## H$_2$SeO$_3$ in No. 1
vdW-DF-cx results
unit cell volume: 126.3 Å³
number of atoms in the cell: 12
volume per atom: 10.53 Å³

## RbNaGeAs2 in Ima2
GGA-PBE results
unit cell volume: 661.2 Å³
number of atoms in the cell: 20

## WMoO$_3$ in No. 161
r²SCAN results
unit cell volume (hexagonal axes, 30 atoms): 317.5 Å³

## rock salt TaC in No. 225
GGA-PBE results
unit cell volume (Z = 4): 89.60 Å³

## InZr$_3$C in No. 63
r²SCAN results
unit cell volume (20 atoms): 383.2 Å³

## ordered Si$_{0.5}$Ge$_{0.5}$ in No. 15
LDA results
unit cell volume: 300.7 Å³
number of atoms in the cell: 16

## Mn$_2$Th$_2$Ge$_2$C in No. 137
r²SCAN results
unit cell volume: 285.5 Å³
number of atoms in the cell: 14
volume per atom: 20.39 Å³

## YZn3Mn4O12 in Im-3
r2SCAN+U results
unit cell volume (Z = 2): 391.2 Å³
volume per atom: 9.780 Å³

## Co4Al3Fe in Im-3m
GGA-PBE results
unit cell volume (16 atoms): 184.8 Å³
volume per atom: 11.55 Å³

## AlZr$_6$Ge in No. 225
r²SCAN results
unit cell volume (32 atoms): 659.5 Å³
volume per atom: 20.61 Å³

## PtFe in No. 221
AM05 results
remark: not the ground state
unit cell volume: 27.38 Å³
number of atoms in the cell: 2

## In5PAs4 in I-4
LDA results
unit cell volume: 538.7 Å³
number of formula units Z: 2
volume per atom: 26.93 Å³

## NiNb$_3$ in No. 223
SOGGA results
unit cell volume (Z = 2): 126.3 Å³

## ZnNi5 in Cmmm
SevenNet-0 (machine-learned potential) results
unit cell volume: 134.1 Å³
number of formula units Z: 2

## Zn$_2$MgSe$_3$ in No. 164
GGA-PBEsol results
unit cell volume: 227.8 Å³
number of formula units Z: 2

## HgFe$_5$ in No. 65
GGA-PBEsol results
unit cell volume (Z = 2): 151.4 Å³
volume per atom: 12.61 Å³